Calculated properties

| Formula | Symmetry | Method | Instantaneous local moment along one axis by DMFT on the frontier bands [μB] |
|---|---|---|---|
| Ge₂MoO₆ | C2/c | r²SCAN+DMFT on the frontier bands at 600 K | 2 |